Calculated properties

formula  symmetry  theory  result
InAlAsSb  Pmm2  AM05  volume of the unit cell 116.0 Å³; number of formula units Z 1
In2AgF7  No. 166  vdW-DF-cx  unit cell volume (hexagonal axes, Z = 3) 410.3 Å³
ZrNbSi2Bi2  No. 99  PET-OMAD-S (machine-learned potential)  conventional cell volume 120.2 Å³; number of atoms in the cell 6
Rb2KNpSe4  P2/m  r2SCAN+rVV10  volume of the unit cell (8 atoms) 265.4 Å³